sodium gold hafnium oxide (Na3AuHf2O6) (Cm) (spin polarisation off) was studied in DFT (r2SCAN), where its average volume per atom equals 13.4 Å³ per atom.